According to PBE, MnCoNi2 (C2/m) (remark: doubtful) has a unit cell volume of 90.98 Å³ and a number of formula units Z of 2.
At the PET-OMat-S (machine-learned potential) level, ScAlSi (I4/mmm) shows a unit cell volume (12 atoms) of 209.2 Å³.
According to r2SCAN, In (R-3m) has a unit cell volume (hexagonal axes) of 80.81 Å³ and a number of atoms in the cell of 3.
At the SevenNet-l3i5 (machine-learned potential) level, AlGa2N3 (Imm2) shows a unit cell volume (12 atoms) of 136.3 Å³.
At the PBE level, CuBiCl4 (Cmmm) (remark: doubtful) shows a unit cell volume of 324.9 Å³, a number of atoms in the cell of 12 and a volume per atom of 27.07 Å³.
According to PBEsol, Heusler ScCu2In (Fm-3m) has a unit cell volume (Z = 4) of 252.1 Å³ and a volume per atom of 15.75 Å³.
According to PBEsol, CsMgBiH6 (P3m1) has a unit cell volume (9 atoms) of 164.2 Å³.
At the BEEF-vdW level, La2Zr2Cu2O (I4/mmm) shows a unit cell volume (Z = 2) of 296.9 Å³ and a volume per atom of 21.21 Å³.
At the r2SCAN-L level, PbInFeF6 (P3m1) shows a unit cell volume (9 atoms) of 131.9 Å³.
According to PET-OMat-S (machine-learned potential), Y2AlN3 (P-3m1) has a unit cell volume (6 atoms) of 75.68 Å³.
At the PBEsol level, Al7P4Sb2As (P1) shows a unit cell volume of 322.0 Å³ and a number of atoms in the cell of 14.
At the HSE06 level, chalcopyrite ZnGeAs2 shows a unit cell volume (Z = 4) of 364.5 Å³ and a volume per atom of 22.78 Å³.